Calculated properties

We ran GGA-PBE on BaPtSi (space group I41md) and found that its net magnetic moment is 0.00 μB/formula unit.
When Ti6Ta3C6Sb2Cl4 (space group C2/m) is calculated with r²SCAN, the net magnetic moment is 0.00 μB/formula unit.
When Cd3ZnO4 (space group Pmn21) is calculated with r²SCAN, the net magnetic moment is 0.00 μB/formula unit.
When Mn2SeTe (space group Pmmn) is calculated with r²SCAN (remark: not the ground state), the net magnetic moment is 9.96 μB/formula unit.
We ran r²SCAN on TlZnInF6 (space group Pnma) and found that its net magnetic moment is 0.00 μB/formula unit.
When Ba3GeO4 (space group Pmn2_1) is calculated with HSE, the net magnetic moment is 0.00 μB/formula unit.
We ran r2SCAN0 on Pd2TiIn (space group Fm-3m) and found that its net magnetic moment is 1.26 μB/formula unit.
When Ga2SnO4 (space group Ama2) is calculated with HSE, the net magnetic moment is 0.00 μB/formula unit.
We ran r²SCAN on Li2ZnSiO4 (space group Pc) and found that its net magnetic moment is 0.00 μB/formula unit.
We ran LDA (VWN) on FePtPdNi (space group Pmmm) and found that its net magnetic moment is 4.57 μB/formula unit.
We ran GGA-PBE on HfNbTe (space group P4/nmm) and found that its net magnetic moment is 0.00 μB/formula unit.
When Na3BeH5 (space group I4/mcm) is calculated with r²SCAN, the net magnetic moment is 0.00 μB/formula unit.